DFT results

| crystal | space group | functional | remark | magnetic moment [μB per formula unit] |
|---|---|---|---|---|
| Ta₂AuBe₂ | Immm, #71 | DFT (r2SCAN) | - | 0.00 |
| Ag8BiGa7O16 | P1 | r2SCANh | - | 0.00 |
| Ti₂TaWB₄ | Pmm2, #25 | DFT (r2SCAN) | - | 0.00 |
| LiBeP | F4̄3m, #216 | r2SCAN+rVV10 | - | 0.00 |
| CdCoC4N4Se4 | I-4 | DFT (LDA) | another spin order may be lower | 3.00 |
| Cd3Se2S | Cc | hybrid DFT (HSE06) | - | 0.00 |
| Ca₂Pt₂Ge | C2/c, #15 | DFT (r2SCAN) | - | 0.00 |
| Lu₃BO₆ | Cmc2₁, #36 | r2SCAN+rVV10 | - | 0.00 |